compound & symmetry & system & method & remark & result \\
\hline
triclinic Mn2VS4 & No. 2 & - & r2SCAN & without LO-TO splitting & highest zone-center phonon frequency 349 cm-1 \\
CuAgCr2Sn2Se8 & Imm2 & - & r2SCAN & - & formation energy -0.55 eV/atom \\
CsBr (110)/AlInN2 (100) [wurtzite (11-20)] & - & - & r2SCAN+rVV10 & - & work of separation 0.44 J/m²; shortest distance across 2.51 Å; interface dipole -1.83 eV \\
orthorhombic Mg2SiSe4 & No. 62 & point defect V(Si), in the growth environment that most promotes this defect & r2SCAN with HSE06 band edges & - & formation energy with Fermi level at valence band top (charge +2) 0.06 eV; formation energy with Fermi level at valence band top (charge +1) 0.90 eV; formation energy with Fermi level at valence band top (charge 0) 2.19 eV; formation energy with Fermi level at valence band top (charge -3) 7.83 eV; formation energy with Fermi level at valence band top (charge -4) 10.39 eV \\
MgAgInTe3 & P1 & - & TPSSh & - & calculated band gap 1.13 eV \\
orthorhombic Zr3PtC & No. 63 & - & r2SCAN & - & net magnetic moment 0.00 μB/atom \\
tetragonal BaLa4Au5 & No. 123 & - & r2SCAN & - & interband ε2 (0.5 eV) 52; interband ε2 (0.75 eV) 31; interband ε2 (1 eV) 20; interband ε2 (1.25 eV) 14; interband ε2 (1.5 eV) 13; interband ε2 (2 eV) 15 \\
hexagonal Gd2OSeF2 & No. 176 & - & r2SCAN & - & elastic constant (C11) 149 GPa; elastic constant (C12) 56.4 GPa; elastic constant (C13) 60.0 GPa; elastic constant (C33) 197 GPa; elastic constant (C44) 51.3 GPa \\
tetragonal Ag2BeSnS4 & No. 121 & - & r2SCAN + spin-orbit coupling & The undoped crystal's own electrons and holes change the coefficient by 10 μV/K or more up to 10¹⁹ per cm³ at 900 K, and the second set's often at heavier doping and lower temperature too. Those values, of which some even have their sign reversed, hang on the gap, and on giving electrons and holes the same relaxation time. r2SCAN usually makes a gap too narrow. HSE06 gives these bands a gap of 1.45 eV & undoped Seebeck coefficient (600 K) -429 μV/K; undoped Seebeck coefficient (900 K) -306 μV/K \\
monoclinic potassium thiogallate & No. 15 & - & HSE06 & - & calculated band gap 4.24 eV \\
orthorhombic SbSeCl & No. 62 & - & r2SCAN+rVV10 & - & formation energy -0.66 eV/atom \\
monoclinic Ti5S2 & No. 15 & - & r2SCAN & - & bulk modulus 144 GPa \\
orthorhombic Sr3WN4 & No. 31 & point defect V(W) & r2SCAN with HSE06 band edges & - & transition level above valence band (0/-1) 2.38 eV; transition level below conduction band (0/-1) 0.74 eV \\
tetragonal barium trisulfide & No. 113 & - & PBEsol, with HSE06's band energies & - & weighted electron mobility, the mobility times the density-of-states mass to the power 3/2 32 cm²/(V s); electron mobility along c 9 cm²/(V s) \\
rhombohedral TlBa2ReO6 & No. 148 & - & r2SCAN shifted to the HSE06 gap & - & refractive index at long wavelengths 2.39; electronic permittivity 5.71; refractive index at 589 nm 2.70; birefringence at long wavelengths 0.004; birefringence at 589 nm 0.016; onset of direct absorption at 1 per μm 2.29 eV \\
RbCoTiS3 & P21/m & - & HSE06 & - & calculated least direct gap 1.00 eV \\
triclinic C6H16O14 & No. 2 & pressure: 4 GPa & HSE06+BSE & - & binding energy of the lowest direct exciton 1.240 eV; refractive index at 589 nm with excitons 1.672 \\
triclinic BaSn2VF8 & No. 2 & - & r2SCAN+U & - & energy above hull 88 meV/atom; density 4.89 g/cm³; formation energy with spin-orbit coupling -2.963 eV/atom \\
monoclinic CaZnSi & No. 12 & - & PBEsol & - & phonon-limited resistivity at 300 K 37.7 μΩ cm \\
tetragonal Mg2Co2Si & No. 127 & - & r2SCAN & - & volume 14.3 Å³/atom \\
MnCo2Al2Ga2 & P4mm & 1 + 1 superlattice & PBEsol & - & formation energy -0.35 eV/atom \\
tetragonal Sc2TiRh3 & No. 123 & - & PET-OMat-S (machine-learned potential) & - & volume 16.3 Å³/atom \\
tetragonal Mn3Pt12Sb & No. 123 & - & r2SCAN & - & field gradient Vzz (Sb) 5.09 ×10²¹ V/m²; field gradient's asymmetry (Sb) 0.00; quadrupole coupling size (Sb) 66.9 MHz; highest NQR line (Sb) 20.1 MHz \\
tetragonal La2Pd3AgZn4 & No. 115 & - & r2SCAN & - & states at the Fermi level per eV per atom of its element (La 5d) 0.99; states at the Fermi level per eV per atom of its element (La 4f) 0.11; states at the Fermi level per eV per atom of its element (Pd 4d) 0.17; states at the Fermi level per eV per atom of its element (Ag 4d) 0.059; states at the Fermi level per eV per atom of its element (Zn 3d) 0.008 \\